## Cu2BeI4 (I-42m)
DFT (LDA) results
unit cell volume: 379.9 Å³
number of atoms in the cell: 14
volume per atom: 27.14 Å³

## VMo2WS8 (Imm2)
r²SCAN+D3(BJ) results
conventional cell volume (24 atoms): 423.8 Å³

## C10H8CoN2S2 (C2/c)
r²SCAN+rVV10 results
unit cell volume (92 atoms): 1086 Å³

## Na2AgP (Cmcm)
r²SCAN+rVV10 results
conventional cell volume (16 atoms): 337.4 Å³

## Sn2ScKO6 (Pmm2)
DFT-PBEsol results
unit cell volume (Z = 1): 135.1 Å³

## NiW (Pmma)
DFT-HSE06 results
cell volume V (Z = 2): 51.88 Å³

## monoclinic lanthanum phosphate
revTPSS results
unit cell volume (24 atoms): 308.6 Å³
volume per atom: 12.86 Å³

## HXeF (R3m)
r²SCAN+rVV10 results
cell volume V (hexagonal axes, Z = 3): 188.8 Å³

## SnPb3S4 (R-3m)
DFT (LDA) results
unit cell volume (hexagonal axes): 579.2 Å³
number of formula units Z: 3
volume per atom: 24.13 Å³

## Ti2CaBaO6 (Fm-3m)
rigid-ion Morse (force field) results
unit cell volume: 486.2 Å³
number of atoms in the cell: 40

## AgCs2PBr6 (P4/mmm)
DFT-r2SCAN results
unit cell volume: 319.4 Å³
number of formula units Z: 1

## SnAgSr (P-6m2)
DFT-r2SCAN results
volume of the conventional unit cell (Z = 1): 83.07 Å³

## NiC2N2SeS (Cm)
vdW-DF2 results
unit-cell volume (Z = 2): 256.4 Å³

## SrLa2Ta2O3N4 (Cmc21)
rev-vdW-DF2 results
unit cell volume: 682.1 Å³
number of formula units Z: 4

## YNi3ZnAl (P2/m)
DFT-r2SCAN results
unit cell volume (6 atoms): 87.12 Å³

## Hg2Li2TeSe (C2/m)
DFT-r2SCAN results
conventional cell volume: 638.1 Å³
number of formula units Z: 4